First-principles data

With r²SCAN+rVV10 with HSE06 band edges, we obtain for S vacancy in K5AgO2S (space group P4/mmm) (remark: further charges may be stable) an unpaired electron count at charge +2 of 0.00, an unpaired electron count at charge +1 of 1 and an unpaired electron count at charge 0 of 0.00. Calculations on a lanthanum atom occupying a strontium lattice site in ordered Sr0.75Ca0.25HfO3 (space group Pm) (site 1a at 0.48 0 0.51) with r²SCAN with HSE06 band edges (remark: further charges may be stable) yield an unpaired electron count at charge +1 of 0.00 and an unpaired electron count at charge 0 of 1.